Calculated properties

Formula & Symmetry & Functional & Remark & Result \\
\hline
calcium cadmium oxide (Ca2CdO3) & Immm & r2SCAN & - & unit-cell volume 171.9 Å³; number of formula units Z 2; volume per atom 14.33 Å³ \\
gamma-nickel orthosilicate & - & r2SCAN0 & - & unit-cell volume (Z = 8) 513.0 Å³ \\
wurtzite BP & P63mc & optB88-vdW & - & unit-cell volume 47.30 Å³; number of formula units Z 2 \\
Hf4PdPtNi2Si4 & Pm & LDA & - & unit-cell volume (Z = 1) 199.1 Å³; volume per atom 16.60 Å³ \\
ordered LaIn0.5Ga0.5O3 & R-3 & r2SCAN & - & unit-cell volume (hexagonal axes, 30 atoms) 387.3 Å³ \\
B2 ErAu & - & LDA & - & unit-cell volume (2 atoms) 41.78 Å³ \\
Cs3SO4Cl & P-43m & SevenNet-0 (machine-learned potential) & - & unit-cell volume (9 atoms) 250.3 Å³; volume per atom 27.81 Å³ \\
Zr3SeS5 & R3 & HSE06+D3 & - & unit-cell volume (hexagonal axes, 27 atoms) 640.1 Å³ \\
CsMgBeCl5 & P1 & r2SCAN0 & - & unit-cell volume 228.7 Å³; number of formula units Z 1 \\
NaAgGa2S2Te2 & C2 & MACE-MPA-0+D3(BJ) (machine-learned potential) & - & unit-cell volume 406.0 Å³; number of formula units Z 2 \\
lanthanum nickel ruthenium phosphide (LaNiRuP2) & I-4m2 & r2SCAN & - & unit-cell volume (10 atoms) 171.2 Å³ \\
HfTi3MoIr3 intermetallic & C2/c & PBEsol & - & unit-cell volume 488.4 Å³; number of atoms in the cell 32; volume per atom 15.26 Å³ \\
YCoNi4 & Cmmm & PBEsol & - & unit-cell volume 156.8 Å³; number of formula units Z 2; volume per atom 13.07 Å³ \\
barium aluminum iodide (BaAlI7) & P-421m & r2SCAN+rVV10 & - & unit-cell volume 914.4 Å³; number of formula units Z 2; volume per atom 50.80 Å³ \\
bronze-phase titanium dioxide & - & PBEsol & - & unit-cell volume 283.9 Å³; number of atoms in the cell 24 \\
titanium cobalt iridium germanide (Ti2CoIrGe2) & Pmc21 & HSE06 & - & unit-cell volume 171.3 Å³; number of formula units Z 2 \\
MgZn3Ge2O8 & R-3m & PBEsol & - & unit-cell volume (hexagonal axes) 431.8 Å³; number of formula units Z 3 \\
LiPaZrSe4 & Imma & r2SCAN+rVV10 & - & unit-cell volume 727.2 Å³; number of atoms in the cell 28 \\
KHI2 & R-3m & vdW-DF2 & doubtful: it relaxed to a cell whose proportions differ from the given one's by over 8% & unit-cell volume (hexagonal axes) 534.3 Å³; number of formula units Z 3 \\
SnPbGe2Si8 & P1 & HSE06 & - & unit-cell volume (12 atoms) 274.5 Å³ \\
ordered Cs0.5Rb0.5AlBr0.5Cl2.5 & Imm2 & PBE+D3 & - & unit-cell volume (20 atoms) 603.6 Å³ \\
Ga4N3P & Cm & MACE-MPA-0 (machine-learned potential) & - & unit-cell volume 220.9 Å³; number of atoms in the cell 16 \\
PtPb & P63/mmc & PET-MAD-S 1.6 (machine-learned potential) & - & unit-cell volume 89.98 Å³; number of atoms in the cell 4; volume per atom 22.49 Å³ \\
MgO (magnesium oxide) & - & r2SCAN+rVV10 & - & unit-cell volume (8 atoms) 73.84 Å³; volume per atom 9.230 Å³ \\